## CrSiAsO [Pmc21]
r²SCAN results
RMS atomic displacement (As, a axis, 298 K): 0.083 Å
rms displacement of As along the b axis at 298 K: 0.081 Å
u_rms,∥c(As, 298 K): 0.081 Å
RMS atomic displacement (O, a axis, 298 K): 0.088 Å
rms displacement of O along the b axis at 298 K: 0.090 Å
u_rms,∥c(O, 298 K): 0.084 Å

## Na2Cu(OH)4 (sodium tetrahydroxocuprate(II)) [Pna21]
r²SCAN results
RMS atomic displacement (Na, a axis, 298 K): 0.120 Å
rms displacement of Na along the b axis at 298 K: 0.124 Å
u_rms,∥c(Na, 298 K): 0.117 Å
RMS atomic displacement (Cu, a axis, 298 K): 0.100 Å
rms displacement of Cu along the b axis at 298 K: 0.102 Å
u_rms,∥c(Cu, 298 K): 0.090 Å

## beta-KBiP2Se6
r2SCAN+rVV10 results
RMS atomic displacement (P, a axis, 298 K): 0.116 Å
rms displacement of P along the b axis at 298 K: 0.115 Å
u_rms,∥c(P, 298 K): 0.121 Å
RMS atomic displacement (Se, a axis, 298 K): 0.135 Å
rms displacement of Se along the b axis at 298 K: 0.140 Å
u_rms,∥c(Se, 298 K): 0.137 Å

## NdSBr [P21/c]
r2SCAN+rVV10 results
RMS atomic displacement (Br, a axis, 298 K): 0.121 Å
rms displacement of Br along the b axis at 298 K: 0.128 Å
u_rms,∥c(Br, 298 K): 0.149 Å

## Ta3B4 [Immm]
r²SCAN results
RMS atomic displacement (Ta, a axis, 298 K): 0.042 Å
rms displacement of Ta along the b axis at 298 K: 0.044 Å
u_rms,∥c(Ta, 298 K): 0.042 Å
RMS atomic displacement (B, a axis, 298 K): 0.058 Å
rms displacement of B along the b axis at 298 K: 0.060 Å
u_rms,∥c(B, 298 K): 0.060 Å

## Cs6OCl4 [R-3c]
r2SCAN+rVV10 results
u_rms,∥c(Cs, 298 K): 0.166 Å
298 K rms displacement ⟨u_⊥c²⟩^(1/2) of cesium atoms: 0.168 Å
u_rms,∥c(O, 298 K): 0.146 Å
298 K rms displacement ⟨u_⊥c²⟩^(1/2) of oxygen atoms: 0.152 Å
u_rms,∥c(Cl, 298 K): 0.177 Å
298 K rms displacement ⟨u_⊥c²⟩^(1/2) of chlorine atoms: 0.190 Å

## Fe2SeS [P4mm]
r2SCAN+rVV10 results
u_rms,∥c(Fe, 298 K): 0.132 Å
298 K rms displacement ⟨u_⊥c²⟩^(1/2) of iron atoms: 0.099 Å
u_rms,∥c(Se, 298 K): 0.109 Å
298 K rms displacement ⟨u_⊥c²⟩^(1/2) of selenium atoms: 0.113 Å
u_rms,∥c(S, 298 K): 0.111 Å
298 K rms displacement ⟨u_⊥c²⟩^(1/2) of sulfur atoms: 0.112 Å

## CaMg4S5 [C2/m]
r²SCAN results
RMS atomic displacement (S, a axis, 298 K): 0.082 Å
rms displacement of S along the b axis at 298 K: 0.084 Å
u_rms,∥c(S, 298 K): 0.083 Å